tetragonal CaSb$_{2}$O$_{6}$ [P4$_{2}$/mnm] by r2SCAN+rVV10 => unit cell volume 222.1 Å³, number of atoms in the cell 18
monoclinic ordered In$_{0.4}$Ga$_{0.4}$Al$_{0.2}$Sb [Cm] by MACE-MPA-0 (machine-learned potential) => unit cell volume (20 atoms) 643.3 Å³